## Si₃₉Te₆₁ glass
r²SCAN results
remark: a learned potential made the glass
static k value: 11.312

## (ZrO₂)₀.₈₂(La₂O₃)₀.₀₉₃(HfO₂)₀.₀₈₇ glass
r²SCAN results
remark: a learned potential made the glass
static k value: 23.567

## (SnO₂)₀.₅₃₇(In₂O₃)₀.₁₇₅(ZnO)₀.₂₁₂(Ga₂O₃)₀.₀₇₅ glass
r²SCAN results
remark: a learned potential made the glass
static k value: 15.542

## amorphous Si58K30Ge6P6 oxide
r²SCAN results
remark: a learned potential made the glass
static k value: 5.34

## Si₀.₆₉B₀.₂₄Al₀.₀₇O₁.₂₇₄N₀.₃₈₁ glass
r²SCAN results
remark: a learned potential made the glass
static k value: 4.54

## amorphous Ta55Al34Ba11 oxide
r²SCAN results
remark: a learned potential made the glass
static k value: 12.318

## Si₀.₇₅Al₀.₂₅O₁.₅₃₂N₀.₂₂₉ glass
r²SCAN results
remark: a learned potential made the glass
static k value: 5.041

## (Al₂O₃)₀.₆₃(La₂O₃)₀.₃₇ glass
r²SCAN results
remark: a learned potential made the glass
static k value: 15.106

## (In₂O₃)₀.₅₉(Ga₂O₃)₀.₂₂(Al₂O₃)₀.₁₉ glass
r²SCAN results
remark: a learned potential made the glass
static k value: 12.931

## Si₀.₅₉Mg₀.₄₁O₀.₈₆₂N₀.₄₈₅ glass
r²SCAN results
remark: a learned potential made the glass
static k value: 8.530

## Al₀.₅₈Si₀.₄₂O₀.₆₈₄N₀.₆₈₄ glass
r²SCAN results
remark: a learned potential made the glass
static k value: 8.667

## Si₂₇As₇Sb₈Se₅₈ glass
r²SCAN results
remark: a learned potential made the glass
static k value: 8.002

## (ZnO)₀.₆₆₃(SnO₂)₀.₃₀₁(Ga₂O₃)₀.₀₃₆ glass
r²SCAN results
remark: a learned potential made the glass
static k value: 14.576